{"formula": "Zn2Ag7Ba2", "sg": "C2/m, monoclinic", "xc": "r2SCAN", "cell volume [Å³]": 528.2, "number of formula units Z": 2, "volume per atom [Å³]": 24.01}
{"formula": "ScGeTe3", "sg": "P-31m, trigonal", "xc": "rev-vdW-DF2", "volume of the unit cell (10 atoms) [Å³]": 316.3}